Simulation summary

crystal; space group; functional; remark; magnetic moment [μB/formula unit]
Li7Ag32InF40; P-4, #81; r²SCAN; -; 0.00
Y36W5MoO72; P-1; r²SCAN; -; 0.00
Ba4Al6O12(O2); Cmc2_1, #36; r²SCAN; -; 0.00
Zn2Ga3N4; Pbam, #55; r²SCAN; -; 0.00
Sr3Rh7Cu2; R-3m, #166; r²SCAN; -; 0.00
YTiF6; Fm-3m; LDA; another spin order may be lower; 1.00
TiSnO4; I4_1md, #109; r²SCAN; -; 0.00
Rb3AuSn4; Pmmn, #59; PBE; -; 0.00
Ca3Ge2S2; R-3m, #166; r²SCAN; -; 0.00
Sc4GaS3; I4/mmm; r²SCAN; -; 0.00
FrCeV2O7; R3m; r²SCAN; the magnetic order is undecided; 1.00
BaSb2F12; P-1, #2; r²SCAN+rVV10; -; 0.00
Ni4As3SeS4; R3, #146; r²SCAN; the magnetic order is undecided; 0.97
GeSbSe; C2/m, #12; r²SCAN+rVV10; -; 0.00
rhombohedral NdAl3(BO3)4; -; PBE; 4f moments left out; 0.00
TlBa2LaHf4O12; Pm, #6; r²SCAN; -; 0.00
Mn2FePtNi2; P4mm, #99; mBEEF; another spin order may be lower; 12.65
TaMoO4; I4_1md, #109; r²SCAN; -; 0.00
RhIrGa2; Fm-3m; r²SCAN; -; 0.00
CdMnTe2; P-3m1, #164; HSEsol; another spin order may be lower; 4.98
Ni3Al2Te2; R-3m, #166; PBEsol; -; 0.00
Pd5AlP; P4/mmm, #123; r²SCAN; -; 0.00
Ca2LaCu2GaO7; Ima2, #46; r²SCAN; -; 0.00
FeSb2; I4/mcm, #140; r²SCAN+SOC; -; 2.61